DFT results

- KUSiO5 in C2/c: r2SCAN+U magnitude of the spin contribution to the uranium magnetic moment in the presence of SOC 0.82 Bohr magnetons
- ZrTi4Ir in C2/m, (010) surface plane, film thickness 4.5 Å: HSE06 E_vac − EF 4.16 eV
- Sr2ZrTiO6 in C2/m, neutral Zr vacancy, 40-atom cell: vdW-DF-cx (remark: doubtful: the moment doesn't fit the electron count, so bands are partly filled on this k-mesh) total spin magnetic moment of the cell 3.893 Bohr magnetons, maximum local spin moment 0.609 Bohr magnetons
- Sc8ZnC4 in C2/m: r2SCAN plasma frequency ωp 1.82 eV, rms band velocity at the Fermi level 2.10 ×10⁵ m/s, product of electrical resistivity ρ and carrier mean free path λ 35.4 ×10⁻¹⁶ Ω m², ωp,min 1.03 eV, highest plasma frequency ωp in any direction 2.71 eV, ρ × λ (best axis) 18.1 ×10⁻¹⁶ Ω m²
- Co3Zn in P-6m2, (11-20) surface plane, film thickness 5.0 Å: r2SCAN+rVV10 (remark: doubtful) degree of spin polarisation around EF -46.17 %
- Fr4AtBr3 in Cmmm: r2SCAN+rVV10 E_above_hull 67 meV atom⁻¹, ρ 5.23 g/cm^3, ΔEf with SOC -1.792 eV atom⁻¹
- CdI2-type manganese iodide: RPBE spin moment per Mn atom 4.49 Bohr magnetons; vs lab value: ordered moment = 4.6 μB (hexagonal, for Mn, neutron diffraction)
- stannite Cu2CdSnS4 in I-42m, +0.5% uniaxial strain along [100]: MACE-MPA-0+D3(BJ) (machine-learned potential) mean atomic volume 20.8 Å³/atom
- RaPtBr6 in R-3m: PBEsol softest optical mode frequency at q = 0 (negative if unstable) -34.09 cm^-1
- Ca9In4 in I4/m: r2SCAN calcium 3d density of states at the Fermi energy per eV per calcium atom 0.54, indium 5s density of states at the Fermi energy per eV per indium atom 0.017, indium 5p density of states at the Fermi energy per eV per indium atom 1.17
- CsNa2Pb2Br7 in I4/mmm: r2SCAN+rVV10 ab-plane hole mass 0.21 m0
- ScRuGa2 in P21/m: r2SCAN heat of formation -0.61 eV atom⁻¹